When Se on In's site in chalcopyrite AgInSe2 (space group I-42d) is calculated with HSE06, the (+1/0) CTL above the VBM is 0.42 eV, the (+1/0) CTL below the CBM is 0.52 eV, the (0/-1) CTL above the VBM is 0.70 eV and the (0/-1) CTL below the CBM is 0.23 eV.
When a F dopant on a Se site (FSe) in AgGaSe4Si (space group I-4) is calculated with r2SCAN+rVV10 with HSE06 band edges, the (+1/-1) CTL above the VBM is 1.42 eV and the (+1/-1) CTL below the CBM is 1.22 eV.
We ran HSE06 on a Cl dopant on an O site (ClO) in rutile O2Sn (space group P42/mnm) (remark: further charges may be stable) and found that its (+1/0) CTL above the VBM is 2.82 eV and its (+1/0) CTL below the CBM is 0.03 eV. Experimentally, O2Sn (rutile, P42/mnm) has a defect level below the conduction band of 0.12 eV (for Cl, donor).
We ran HSE06 on the P-F pair (PS–FS) in 2H-MoS2 (remark: F_S–P_S(-2) has its parts in two layers; at or just beyond a band edge in HSE06) and found that its (-1/-2) CTL above the VBM is 1.44 eV and its (-1/-2) CTL below the CBM is 0.00 eV.
We ran HSE06 on B on Si's site in Ca2Mg2GeSi (space group P4mm) and found that its (0/-1) CTL above the VBM is 0.01 eV and its (0/-1) CTL below the CBM is 0.48 eV.
When a Sn dopant on an In site (SnIn) in AlIn3P4 (space group P-43m) is calculated with HSE06, the (+1/0) CTL above the VBM is 1.99 eV and the (+1/0) CTL below the CBM is 0.02 eV.
We ran HSE06 on a missing Sb atom (VSb) in Ba2LaO6Sb (space group R-3) and found that its (-1/-3) CTL above the VBM is 2.38 eV, its (-1/-3) CTL below the CBM is 3.47 eV, its (-3/-5) CTL above the VBM is 2.63 eV and its (-3/-5) CTL below the CBM is 3.22 eV.
We ran r2SCAN+rVV10 with HSE06 band edges on the Ba self-interstitial (Ba_i) in BaCa5Te6 (space group C2/m) (remark: further charges may be stable) and found that its (+1/0) CTL above the VBM is 2.04 eV and its (+1/0) CTL below the CBM is 0.22 eV.
We ran HSE06 on an I dopant on a Te site (ITe) in zincblende MgTe and found that its (+1/0) CTL above the VBM is 3.18 eV, its (+1/0) CTL below the CBM is 0.15 eV, its (0/-1) CTL above the VBM is 3.30 eV and its (0/-1) CTL below the CBM is 0.03 eV.
When a C-on-N antisite defect (CN) in Al5C3N (space group P63mc) is calculated with r2SCAN with HSE06 band edges, the (0/-1) CTL above the VBM is 0.16 eV and the (0/-1) CTL below the CBM is 1.47 eV.
When a Br dopant on a Se site (BrSe) in B1 PbSe is calculated with HSE06 (remark: further charges may be stable), the (+1/0) CTL above the VBM is 0.72 eV and the (+1/0) CTL below the CBM is 0.00 eV.
When the vacancy-Re pair (VW–ReW) in tungstenite (S2W) (space group P63/mmc) is calculated with HSE06, the (0/-1) CTL above the VBM is 0.13 eV, the (0/-1) CTL below the CBM is 1.37 eV, the (-1/-2) CTL above the VBM is 0.92 eV and the (-1/-2) CTL below the CBM is 0.59 eV.
We ran DD-RSH-CAM on a Cd-on-S antisite defect (CdS) in CdMg4S5 (space group I-4m2) (Wyckoff 4f, x = 0, y = 0.5, z = 0.05) and found that its (+4/+3) CTL above the VBM is 0.62 eV, its (+4/+3) CTL below the CBM is 4.10 eV, its (+3/+2) CTL above the VBM is 0.96 eV, its (+3/+2) CTL below the CBM is 3.77 eV, its (+2/+1) CTL above the VBM is 2.93 eV and its (+2/+1) CTL below the CBM is 1.80 eV.
When a Sn dopant on a Bi site (SnBi) in BiO4Sc (space group Cmmm) is calculated with r2SCAN with HSE06 band edges (remark: further charges may be stable), the (0/-1) CTL above the VBM is 0.63 eV and the (0/-1) CTL below the CBM is 1.12 eV.
We ran HSE06 on a C dopant on an O site (CO) in CaH2O7P2 (space group C2/c) (4e (0, 0.53, 0.25)) (remark: further charges may be stable) and found that its (+4/+2) CTL above the VBM is 1.69 eV, its (+4/+2) CTL below the CBM is 6.01 eV, its (+2/0) CTL above the VBM is 3.07 eV, its (+2/0) CTL below the CBM is 4.63 eV, its (0/-1) CTL above the VBM is 3.24 eV and its (0/-1) CTL below the CBM is 4.46 eV.
When Al on Zn's site in Cu2ZnSnS4 (space group I-42m) is calculated with r2SCAN with HSE06 band edges, the (+1/0) CTL above the VBM is 1.14 eV and the (+1/0) CTL below the CBM is 0.02 eV.
We ran r2SCAN+rVV10 with HSE06 band edges on a N dopant on a Te site (NTe) in CdTe2Zn (space group P-4m2) and found that its (0/-1) CTL above the VBM is 0.06 eV and its (0/-1) CTL below the CBM is 1.76 eV.
We ran r2SCAN+rVV10 with HSE06 band edges on a missing Mg atom (VMg) in MgSe4Y2 spinel and found that its (-1/-2) CTL above the VBM is 0.56 eV and its (-1/-2) CTL below the CBM is 1.60 eV.
We ran DD-RSH-CAM on Zr on La's site in La3YO6 (space group R-3) (remark: further charges may be stable) and found that its (+1/-1) CTL above the VBM is 6.09 eV and its (+1/-1) CTL below the CBM is 0.61 eV.
We ran HSE06 on a N dopant on an O site (NO) in triclinic BiNbO4 (Wyckoff site 2i, x = 0.42, y = 0.45, z = 0.23) and found that its (+3/+2) CTL above the VBM is 0.62 eV and its (+3/+2) CTL below the CBM is 3.22 eV.
When a C dopant on a Sb site (CSb) in LaSbSrTe (space group R3m) is calculated with r2SCAN+rVV10 with HSE06 band edges (remark: further charges may be stable), the (0/-1) CTL above the VBM is 0.15 eV and the (0/-1) CTL below the CBM is 0.76 eV.
We ran HSE06 on a Be dopant on a B site (BeB) in B6Ba3O16Si2 (space group P-1) (Wyckoff site 2i, x = 0.32, y = 0.76, z = 0.3) and found that its (+1/0) CTL above the VBM is 0.17 eV, its (+1/0) CTL below the CBM is 7.20 eV, its (0/-1) CTL above the VBM is 0.98 eV and its (0/-1) CTL below the CBM is 6.39 eV.
We ran HSE06 on the Hf-C pair (HfIn–CO) in bixbyite In2O3 (remark: C_O–Hf_In(+7) may not be converged; the host may rearrange around C_O–Hf_In(+5); C_O–Hf_In(+5) may not be converged) and found that its (+7/+5) CTL above the VBM is 1.01 eV and its (+7/+5) CTL below the CBM is 1.59 eV.
We ran r2SCAN on the N-Sn pair (N_i–Sn_Ga) in GaN and found that its (+2/+1) CTL above the VBM is 0.82 eV and its (+1/0) CTL above the VBM is 1.24 eV.